Computed values

Q: What does HSE06 give for Na2CeCl6 (sodium cerium chloride) [R-3, no. 148]?
A: The calculated band gap is 3.3 eV.

Q: What does HSE06 give for SrLaMnO4 (strontium lanthanum manganese oxide) [Cmcm, no. 63]?
A: The calculated band gap is 0.0 eV.

Task: estimate the r²SCAN result for the La-Ni compound La5Ni [Cmcm, no. 63].
Answer: calculated band gap 0.0 eV

Task: estimate the HSE06 result for Ba3AlN3 (barium aluminum nitride) [P6_3/m, no. 176].
Answer: calculated band gap 1.1 eV

Q: What does HSE12s give for the (110) surface of RhAuCuZn [F-43m] (10.6 Å film)?
A: The calculated band gap is 0.0 eV.

Q: What does HSE06 give for TlZnF3 [Pm-3m]?
A: The calculated band gap is 5.1 eV.

Task: estimate the r²SCAN result for ordered SrPd2In0.5Ga1.5 [P-4m2, no. 115].
Answer: calculated band gap 0.0 eV

Q: What does HSE06 give for K2Cr2SnO6 (potassium chromium tin oxide) [C2/m, no. 12]?
A: The calculated band gap is 4.8 eV.